Q: What does r2SCAN give for the La-Ir-In compound LaIr4In6 (space group I-42m)?
A: The shear modulus of elasticity is 37.2 GPa, the modulus of elasticity in tension is 101 GPa, the Poisson's ratio σ is 0.36, the D_calc is 11 g/cm³, the K is 121 GPa and the elastic anisotropy (universal index) is 0.14.